Q: What does GW (G0W0@r2SCAN) give for CaMg₂Al₂N₄ [#8]?
A: The calculated band gap is 3.93 eV.

Q: What does r2SCAN give for Rb₃Nb₅O₁₄ [#157]?
A: The energy above hull is 13 meV/atom, the cohesive energy is 6.15 eV/atom and the density is 4.73 g/cm³.

Q: What does r2SCAN give for Ca₃Pt₄Zn₄ [#71]?
A: The mean Bader charge (Ca) is 1.42 e, the mean Bader charge (Pt) is -1.35 e and the mean Bader charge (Zn) is 0.29 e.

Q: What does r2SCAN+U give for LaMoO₄ [#125]?
A: The Neel temperature is 11 K, the mean field temperature is 19 K, the Curie Weiss temperature is -32 K, the magnon bandwidth is 12 meV, the fastest magnon speed is 5.3 km/s and the slowest magnon speed is 1.5 km/s.

Task: estimate the r2SCAN result for YZrZn₄ [#216].
Answer: nearest neighbours (Zn–Zn) 2.64 Å, nearest neighbours (Y–Zn) 3.12 Å and nearest neighbours (Zr–Zn) 3.12 Å

Q: What does r2SCAN give for mercury(II) metavanadate (HgV₂O₆) [#61]?
A: The energy above hull is 0.0 meV/atom, the cohesive energy is 5.04 eV/atom, the density is 6.26 g/cm³ and the formation energy with spin-orbit coupling is -2.050 eV/atom.

Q: What does HSE06 + spin-orbit coupling give for electrons in Zn₃SeS₂ [#9]?
A: The Seebeck coefficient at 900 K (doping 1e+18 per cm³) is -418 μV/K, the Seebeck coefficient at 900 K (doping 1e+19 per cm³) is -227 μV/K and the Seebeck coefficient at 900 K (doping 1e+20 per cm³) is -80 μV/K.

Task: estimate the r2SCAN result for V2MoCr [R-3m].
Answer: states at the Fermi level 0.77 per eV per atom